Simulation summary

Within DFT (r2SCAN), the Co2MoHfSi2 (102) surface [Pmc21] (remark: on the HfSi side of (102), next to Co, Hf, Mo and Si) is found to have a r2SCAN dissociative adsorption energy of N2 (adjacent fragments) of -2.22 eV.

the CrB-type YSi (010) surface was studied in DFT (r2SCAN) (remark: on (010), next to Si and Y), where its r2SCAN dissociative adsorption energy of N2 (adjacent fragments) equals -1.91 eV.